Calculated properties

| crystal | space group | system | theory | remark | result |
|---|---|---|---|---|---|
| rhombohedral C3 Nb1 Ta2 W1 | R3m | (112̄0)-oriented surface, 7.7 Å slab | HSE | - | mean density of states in a window of roughly ±0.2 eV centred on EF 0.448 states/eV per atom |
| tetragonal Cu1 Ni8 | I4/mmm | (110)-oriented surface, 20.8 Å slab | r²SCAN | - | mean density of states in a window of roughly ±0.2 eV centred on EF 1.263 states/eV per atom; spin polarization around the Fermi energy -76.77 %; maximum site-projected spin moment 0.846 μ_B |
| hexagonal Au1 Ca1 Ge1 | P6₃/mmc | - | rev-vdW-DF2 | - | mean density of states in a window of roughly ±0.2 eV centred on EF 0.652 states/eV per atom |
| monoclinic N1 Sn3 V1 | C2/m | - | vdW-DF2 | doubtful: the cells may differ in a second way, such as a distortion that only some of them made, so their differences needn't come from the stated change | mean density of states in a window of roughly ±0.2 eV centred on EF 0.579 states/eV per atom |